We ran r2SCAN+rVV10 on K<sub>2</sub>Te<sub>3</sub> in Pnma and found that its bulk modulus divided by modulus of rigidity is 1.80, its longitudinal wave velocity is 2.74 km/s, its speed of sound (transverse waves) is 1.55 km/s, its Debye velocity is 1.72 km/s, its Θ<sub>D</sub> is 154 K and its minimum lattice thermal conductivity is 0.29 W/(m K).